Calculated properties

- CdO (Fm-3m): PBE+D3 volume of the conventional unit cell (Z = 4) 106.6 Å³
- Cu3O4Sr (Pm-3n): r²SCAN+U volume of the conventional unit cell 183.2 Å³, number of atoms in the cell 16
- Th4Bi3 (I-43d): r²SCAN+rVV10 volume of the conventional unit cell 910.0 Å³, number of atoms in the cell 28
- Fe2Np (Fd-3m): MS-B86bl (remark: doubtful) volume of the conventional unit cell 334.2 Å³, number of atoms in the cell 24
- Cl4GaLi (P2_1/c): r2SCAN volume of the conventional unit cell (Z = 4) 593.8 Å³
- B9C2Cs2N7 (Amm2): r2SCAN volume of the conventional unit cell 615.2 Å³, number of atoms in the cell 40, volume per atom 15.38 Å³
- CdF2I2K2 (I4/mmm): rev-vdW-DF2 volume of the conventional unit cell 374.1 Å³, number of formula units Z 2, volume per atom 26.72 Å³
- CdHgS2Te4Zn4 (C222): LDA volume of the conventional unit cell (Z = 2) 626.4 Å³
- ordered Si2Sn0.5Ge0.5C (Pm): GFN1-xTB (tight binding) volume of the conventional unit cell 138.4 Å³, number of atoms in the cell 8
- AuCl3La4 (R-3m): r²SCAN+rVV10 volume of the conventional unit cell (hexagonal axes) 629.8 Å³, number of formula units Z 3
- CN5Ta6 (P2/m): r2SCAN volume of the conventional unit cell (Z = 1) 129.6 Å³, volume per atom 10.80 Å³
- GaIn2N3 (Cmcm): rev-vdW-DF2 volume of the conventional unit cell (24 atoms) 330.9 Å³
- CHf2N3V2 (Cmmm): PBEsol volume of the conventional unit cell 165.0 Å³, number of atoms in the cell 16
- cubic K3Sb (Fm-3m): PET-OMAD-S (machine-learned potential) volume of the conventional unit cell (16 atoms) 588.8 Å³
- Fe2O9Sr4Tl (Fmm2): r²SCAN+U volume of the conventional unit cell (Z = 4) 875.5 Å³
- Ge2SSe2Te (Cm): r²SCAN+D3(BJ) volume of the conventional unit cell 367.8 Å³, number of formula units Z 2, volume per atom 30.65 Å³